Simulation summary

rhombohedral Ca3PtO6 (space group R-3, No. 148)
functional: r2SCAN
averaged Ca self-IFC: 129 N/m
averaged Pt self-IFC: 733 N/m
averaged O self-IFC: 169 N/m